DFT results

With DFT-PBE, we obtain for PtCu₂Al (C2/m, #12) a cell volume V of 108.6 Å³ and a number of formula units Z of 2.

With DFT (r2SCAN), we obtain for RbK₇ZnSn (R3m, #160) a cell volume V (hexagonal axes) of 1928 Å³ and a number of atoms in the cell of 30.

Calculations on FePd₃ (Pmmm, #47) with DFT-PBE yield a cell volume V (Z = 1) of 58.76 Å³.

Calculations on LaScTe (P4/nmm, #129) with SOGGA yield a cell volume V (6 atoms) of 159.8 Å³.

With PET-OMAD-S (machine-learned potential), we obtain for CsCaBiBr6 (P312) a cell volume V (Z = 1) of 375.2 Å³.

With Stillinger-Weber (force field), we obtain for Cd₂Hg₆SSeTe₆ (Pm, #6) a cell volume V (16 atoms) of 508.2 Å³.

Calculations on MgZn₃Se₂Te₂ (Cm, #8) with hybrid DFT (HSE06) yield a cell volume V (16 atoms) of 431.3 Å³.

Calculations on Y₂PtTe₂ (Pn3̄m, #224) with r2SCAN+rVV10 yield a cell volume V of 276.8 Å³ and a number of atoms in the cell of 10.

Calculations on In4Sb3P (Pmm2) with HSE06+D3 yield a cell volume V of 248.0 Å³ and a number of atoms in the cell of 8.

With DFT (r2SCAN), we obtain for Li6O(PO4)Cl (F-43m) a cell volume V of 552.8 Å³ and a number of atoms in the cell of 52.

With Stillinger-Weber (force field), we obtain for CdZn3Se4 (Cm) a cell volume V of 382.8 Å³ and a number of formula units Z of 2.

Calculations on BaP₈ (P1̄, #2) with DFT (r2SCAN) yield a cell volume V (18 atoms) of 405.5 Å³.